With DFT-r2SCAN, we obtain for NdNi2Si2 (I4/mmm, No. 139) a maximum ρλ over the transport axes of 12.0 ×10⁻¹⁶ Ω m². Calculations on ThIrAl (P-62m, No. 189) with DFT-r2SCAN yield a maximum ρλ over the transport axes of 28.8 ×10⁻¹⁶ Ω m². With DFT-r2SCAN, we obtain for BaCuGa3 (Cmcm, No. 63) a maximum ρλ over the transport axes of 19.9 ×10⁻¹⁶ Ω m². Calculations on Y2Au4Ga5 (Fmmm, No. 69) with DFT-r2SCAN yield a maximum ρλ over the transport axes of 23.8 ×10⁻¹⁶ Ω m². Calculations on Ti5V5Si6 (Amm2, No. 38) with DFT-r2SCAN yield a maximum ρλ over the transport axes of 58.6 ×10⁻¹⁶ Ω m². Calculations on YCuBC (P4/nmm, No. 129) with DFT-r2SCAN yield a maximum ρλ over the transport axes of 32.1 ×10⁻¹⁶ Ω m². Calculations on In7Sn5 (Pmm2, No. 25) with DFT-r2SCAN yield a maximum ρλ over the transport axes of 11.4 ×10⁻¹⁶ Ω m². Calculations on Hf2Ru5B4 (Pbam, No. 55) with DFT-r2SCAN yield a maximum ρλ over the transport axes of 51.8 ×10⁻¹⁶ Ω m².